DFT results

Crystal & Symmetry & Theory & Result \\
\hline
NiPSe$_{3}$ & #148 & r²SCAN+rVV10 & P–P nearest-neighbor distance 2.19 Å; shortest P–Se distance 2.20 Å; shortest Ni–Se distance 2.55 Å \\
Rh3Te2 & Cmcm & r2SCAN & shortest Rh–Te distance 2.63 Å \\